Computed values

formula & symmetry & theory & remark & enthalpy of mixing ΔH_mix with respect to pure Im-3m tungsten and Im-3m indium [meV/atom] \\
\hline
cubic In3 W1 & No. 225 & DFT-LDA & doubtful: it includes the strain energy of another functional's geometry & 844.8 \\